Calculated properties

Calculations on the (110) surface of La5Ir4Sn10 [P4/mbm] (ending in 2 Sn over 2 La and, on the other side, ending in La over 4 Sn) with r2SCAN meta-GGA yield an average surface energy of the two slab faces of 1.15 J m⁻² and a directionally averaged mean tensile surface stress f of 1.8 N/m.
With r²SCAN+rVV10, we obtain for CuPd5Te8 [F-43m] an imaginary part of the interband dielectric function at 0.5 eV of 92, an imaginary part of the interband dielectric function at 0.75 eV of 47, an imaginary part of the interband dielectric function at 1 eV of 25, an imaginary part of the interband dielectric function at 1.25 eV of 28, an imaginary part of the interband dielectric function at 1.5 eV of 25 and an imaginary part of the interband dielectric function at 2 eV of 17.
Calculations on Zr$_{2}$Pt$_{2}$GaSb [I$\bar{4}$2d, no. 122] with r2SCAN meta-GGA (remark: signs depend on the cell's orientation) yield a piezoelectric coefficient d$_{14}$ of -2.8 pC/N and a piezoelectric coefficient d$_{36}$ of -2.4 pC/N.
Calculations on La$_{3}$PTe$_{2}$ [C2/c, no. 15] with r²SCAN+rVV10 yield an abs. cross section per particle volume (small sphere in water, 400–700 nm) of 8.4 μm²/μm³ and an abs. cross section per particle volume (small sphere in water, 700–1350 nm) of 23 μm²/μm³.